DFT results

YbPtZn (space group Pnma) was studied in r²SCAN, where its unit cell volume equals 229.2 Å³, its number of atoms in the cell equals 12 and its volume per atom equals 19.10 Å³. Within r²SCAN, hexagonal Ru4Ir3 (space group P63/m) is found to have a volume of the conventional unit cell of 193.2 Å³ and a number of formula units Z of 2. Within r²SCAN, Hf2Te (space group C2/m) is found to have a conventional cell volume of 2556 Å³, a number of formula units Z of 32 and a volume per atom of 26.63 Å³. Within r2SCAN+rVV10, monoclinic Li3AgMoO5 (space group Cc) is found to have a conventional cell volume (40 atoms) of 414.8 Å³. Within LDA, N3SO2F (space group Cc) is found to have a conventional cell volume of 362.9 Å³ and a number of formula units Z of 4. hexagonal Li3HSe (space group P63/mmc) was studied in r2SCAN+rVV10, where its cell volume equals 362.7 Å³ and its number of formula units Z equals 6. rhombohedral Cd2Cu3S3Se2 (space group R3m) was studied in MACE-MPA-0 (machine-learned potential), where its unit cell volume (hexagonal axes, Z = 3) equals 672.6 Å³. monoclinic Ca3Hg2P4 (space group C2/m) was studied in GGA-PBEsol, where its unit cell volume equals 385.6 Å³ and its number of formula units Z equals 2. rhombohedral Na2Zr3H4O5 (space group R3m) was studied in r2SCAN+rVV10, where its cell volume V (hexagonal axes) equals 504.4 Å³ and its number of atoms in the cell equals 42. Co2AlSi2 (space group P-3m1) was studied in HSE, where its cell volume V equals 59.31 Å³ and its number of atoms in the cell equals 5. Within GGA-PBE, orthorhombic Na3La2(BO3)3 (space group Amm2) is found to have a volume of the conventional unit cell (34 atoms) of 435.9 Å³ and a volume per atom of 12.82 Å³. tetragonal MnO2 (space group P42nm) was studied in GGA-PBE, where its unit cell volume equals 57.13 Å³ and its number of atoms in the cell equals 6. rhombohedral Sr3Al2O6 (space group R-3) was studied in r²SCAN, where its unit cell volume (hexagonal axes) equals 1520 Å³, its number of atoms in the cell equals 99 and its volume per atom equals 15.35 Å³. Within r²SCAN, tetragonal SrNiRhAs2 (space group I-4m2) is found to have a unit cell volume (10 atoms) of 193.7 Å³. orthorhombic ZnBeS2 (space group Pmc21) was studied in r2SCAN+rVV10, where its volume of the unit cell (Z = 2) equals 133.8 Å³. Within MS0, trigonal HfZr2C3 (space group P3m1) is found to have a volume of the conventional unit cell (Z = 1) of 97.11 Å³. Within r²SCAN, K2ThO3 (space group C2/m) is found to have a unit cell volume of 446.2 Å³, a number of atoms in the cell of 24 and a volume per atom of 18.59 Å³. SrLaNi8B2 (space group P6/mmm) was studied in LDA, where its unit cell volume (Z = 1) equals 145.7 Å³. hexagonal Au3Ni2In (space group P-6m2) was studied in GGA-PBEsol, where its cell volume (6 atoms) equals 93.00 Å³. Within r2SCAN+U, orthorhombic KCuO2 (space group Cmcm) is found to have a cell volume (Z = 4) of 276.2 Å³. Zr2SnSe6 (space group P-31m) was studied in optB88-vdW, where its volume of the conventional unit cell (9 atoms) equals 236.1 Å³. orthorhombic Sr3ThSe7 (space group Imm2) was studied in r2SCAN+rVV10, where its unit cell volume (Z = 2) equals 635.1 Å³. Within r²SCAN, Mo3W3Pt2 (space group R32) is found to have a unit cell volume (hexagonal axes) of 373.9 Å³ and a number of formula units Z of 3. orthorhombic Zr3SnSi (space group Cmmm) was studied in PET-OMat-S (machine-learned potential), where its volume of the unit cell (20 atoms) equals 418.0 Å³ and its volume per atom equals 20.90 Å³.